Calculated properties

According to r2SCAN, BaLaZnOsO$_{6}$ (R3) has a net magnetic moment μ of 0.0 Bohr magnetons per atom.

According to r²SCAN+rVV10, hexagonal WC (P-6m2) has a net magnetic moment μ of 0.0 Bohr magnetons per atom.

At the r2SCAN level, CaTl$_{2}$ (P6$_{3}$/mmc) shows a net magnetic moment μ of 0.0 Bohr magnetons per atom.

At the r2SCAN level, NaIr(SO4)2 (C2/m) shows a net magnetic moment μ of 0.0 Bohr magnetons per atom.

According to r²SCAN+rVV10, AgNbCl$_{6}$ (C2) has a net magnetic moment μ of 0.0 Bohr magnetons per atom.

According to r²SCAN+rVV10, stage-1 potassium graphite has a net magnetic moment μ of 0.0 Bohr magnetons per atom.

According to r²SCAN+rVV10, KRuO$_{3}$ (R$\bar{3}$) has a net magnetic moment μ of 0.6 Bohr magnetons per atom.

According to r²SCAN+rVV10, ordered Mg$_{0.5}$Cd$_{0.5}$SiAs$_{2}$ (Pc) has a net magnetic moment μ of 0.0 Bohr magnetons per atom.

At the r2SCAN level, Li4P (R-3m) shows a net magnetic moment μ of 0.0 Bohr magnetons per atom.

According to r2SCAN, NaLaGe$_{2}$O$_{6}$ (Pmn2$_{1}$) has a net magnetic moment μ of 0.0 Bohr magnetons per atom.

At the HSE06 level, Li$_{2}$BaPbF$_{6}$ (Fm$\bar{3}$m) shows a net magnetic moment μ of 0.0 Bohr magnetons per atom.

At the r2SCAN level, CaLu3HfN5 (Cm) shows a net magnetic moment μ of 0.0 Bohr magnetons per atom.